Computed values

1. ordered Mg₀.₅Hg₀.₅S (space group P3m1): PET-MAD-S 1.6 (machine-learned potential) unit cell volume 195.5 Å³, number of atoms in the cell 8, volume per atom 24.44 Å³
2. CdHfNbC (cadmium hafnium niobium carbide) (space group P2/m): HSE06 unit-cell volume 132.8 Å³, number of atoms in the cell 8
3. C40 NbSi2 (space group P6222): optB88-vdW unit cell volume (Z = 3) 135.3 Å³
4. KGdTe₂ (potassium gadolinium telluride) (space group R3̄m): MACE-MPA-0 (machine-learned potential) conventional cell volume (hexagonal axes) 444.2 Å³, number of atoms in the cell 12, volume per atom 37.02 Å³
5. Ba2In2Se5 (space group Pbca): rev-vdW-DF2 volume of the conventional unit cell (72 atoms) 2217 Å³
6. Cr₂InSi (chromium indium silicide) (space group P4/nmm): r²SCAN cell volume 132.5 Å³, number of formula units Z 2
7. B2 RuTi (space group Pm-3m): GGA-PBEsol unit cell volume (Z = 1) 28.25 Å³, volume per atom 14.13 Å³
8. BrCl₂PY₂ (space group Pmmm): PET-MAD-S 1.6 (machine-learned potential) cell volume V (Z = 1) 167.8 Å³, volume per atom 27.96 Å³
9. AgInTe2 (space group I-42d): MACE-MPA-0 (machine-learned potential) volume of the conventional unit cell 561.4 Å³, number of formula units Z 4
10. zinc orthostannate (Zn₂SnO₄) (space group P4₃22): r²SCAN unit cell volume (Z = 4) 324.8 Å³
11. W₂Si (tungsten silicide) (space group I4/mcm): r²SCAN+SOC cell volume V 172.8 Å³, number of formula units Z 4, volume per atom 14.40 Å³
12. ZrSSe (space group P3m1): PBE+D3(BJ) unit-cell volume 68.82 Å³, number of formula units Z 1
13. intermetallic CoNi₅ (space group P2/m): MEAM (force field) unit-cell volume 65.79 Å³, number of atoms in the cell 6, volume per atom 10.97 Å³
14. In₂S₂Se (space group R3m): r²SCAN unit cell volume (hexagonal axes, Z = 3) 390.8 Å³
15. LaBiZnO4 (space group P-421m): r²SCAN+rVV10 conventional cell volume (Z = 4) 425.9 Å³
16. Ba₂Mg₃Ge (barium magnesium germanide) (space group R3̄m): HISS cell volume V (hexagonal axes) 542.9 Å³, number of formula units Z 3